Calculated properties

With r²SCAN+rVV10, we obtain for lithium tetraselenophosphate [#215] a theoretical VBM–CBM gap of 2.29 eV.
Calculations on Sr2ZnPN [P21/m] with r²SCAN yield a mean Bader charge on strontium atoms of 1.44 e, a mean Bader charge on zinc atoms of 0.47 e, a mean Bader charge on phosphorus atoms of -1.54 e and a mean Bader charge on nitrogen atoms of -1.81 e.